DFT results

Compound & Symmetry & observed & Functional & Remark & Result \\
\hline
umangite (Cu$_3$Se$_2$) & - & density = 6.604 g/cm³ (umangite, X-ray density) & r2SCAN & - & E$_{hull}$ 0.0 meV/atom; cohesive energy E$_c$ 3.54 eV per atom; DOS(E$_F$) 0.77 per eV per atom; unrenormalised electronic heat capacity coefficient 9.10 mJ/(mol K²); ρ$_{calc}$ 6.68 g/cm3 \\
YPd$_4$AuAl$_2$ & I4/mmm, tetragonal & - & r2SCAN & - & E$_{hull}$ 0.0 meV/atom; cohesive energy E$_c$ 4.81 eV per atom; DOS(E$_F$) 0.21 per eV per atom; unrenormalised electronic heat capacity coefficient 4.00 mJ/(mol K²); ρ$_{calc}$ 9.89 g/cm3; formation energy with SOC -0.923 eV per atom \\
YMgCu$_2$Ga$_2$ & P$\bar{3}$m1, trigonal & - & r2SCAN & - & E$_{hull}$ 34 meV/atom; cohesive energy E$_c$ 3.64 eV per atom; DOS(E$_F$) 0.46 per eV per atom; unrenormalised electronic heat capacity coefficient 6.48 mJ/(mol K²); ρ$_{calc}$ 6.06 g/cm3 \\
MgCu$_3$Al$_9$ & C2/m, monoclinic & - & r2SCAN & - & E$_{hull}$ 84 meV/atom; cohesive energy E$_c$ 3.59 eV per atom; DOS(E$_F$) 0.32 per eV per atom; unrenormalised electronic heat capacity coefficient 9.9 mJ/(mol K²); ρ$_{calc}$ 3.80 g/cm3 \\
Na$_2$Li$_3$IrO$_6$ & C2/m, monoclinic & - & r2SCAN & - & E$_{hull}$ 47 meV/atom; cohesive energy E$_c$ 4.11 eV per atom; DOS(E$_F$) 0.34 per eV per atom; unrenormalised electronic heat capacity coefficient 9.5 mJ/(mol K²); ρ$_{calc}$ 4.81 g/cm3; formation energy with SOC -1.535 eV per atom \\
Ti$_8$CoNi$_3$ & P4/mmm, tetragonal & - & r2SCAN & - & E$_{hull}$ 4 meV/atom; cohesive energy E$_c$ 4.95 eV per atom; DOS(E$_F$) 0.69 per eV per atom; unrenormalised electronic heat capacity coefficient 19.7 mJ/(mol K²); ρ$_{calc}$ 5.93 g/cm3 \\
PrOs4As12 & Im-3 & Sommerfeld coefficient = 1003 mJ/(mol K²) (filled skutterudite, approximate, heavy fermion, specific heat) & r2SCAN & 4f levels left out & E$_{hull}$ 0.0 meV/atom; DOS(E$_F$) 0.50 per eV per atom; unrenormalised electronic heat capacity coefficient 20.1 mJ/(mol K²); ρ$_{calc}$ 9.50 g/cm3; formation energy with SOC -0.409 eV per atom \\
MnPd$_2$ & C2/m, monoclinic & - & r2SCAN & - & E$_{hull}$ 20 meV/atom; cohesive energy E$_c$ 4.24 eV per atom; DOS(E$_F$) 0.35 per eV per atom; unrenormalised electronic heat capacity coefficient 2.43 mJ/(mol K²); ρ$_{calc}$ 9.96 g/cm3 \\
PrNi$_2$B$_2$C & I4/mmm, tetragonal & - & r2SCAN & - & E$_{hull}$ 0.0 meV/atom; DOS(E$_F$) 0.35 per eV per atom; unrenormalised electronic heat capacity coefficient 4.98 mJ/(mol K²); ρ$_{calc}$ 7.08 g/cm3 \\
La$_2$CdIn & Fm$\bar{3}$m, cubic & - & r2SCAN & - & E$_{hull}$ 0.0 meV/atom; cohesive energy E$_c$ 3.36 eV per atom; DOS(E$_F$) 0.56 per eV per atom; unrenormalised electronic heat capacity coefficient 5.28 mJ/(mol K²); ρ$_{calc}$ 6.79 g/cm3 \\
CoRh4Zn2Ge & P4/mmm & - & r2SCAN & - & E$_{hull}$ 48 meV/atom; cohesive energy E$_c$ 4.55 eV per atom; DOS(E$_F$) 0.25 per eV per atom; unrenormalised electronic heat capacity coefficient 4.72 mJ/(mol K²); ρ$_{calc}$ 10.57 g/cm3 \\
ordered Ba$_{0.5}$Sr$_{0.5}$Sn & Cmcm, orthorhombic & - & r2SCAN & - & E$_{hull}$ 23 meV/atom; cohesive energy E$_c$ 3.39 eV per atom; DOS(E$_F$) 0.33 per eV per atom; unrenormalised electronic heat capacity coefficient 1.58 mJ/(mol K²); ρ$_{calc}$ 5.18 g/cm3; formation energy with SOC -0.800 eV per atom \\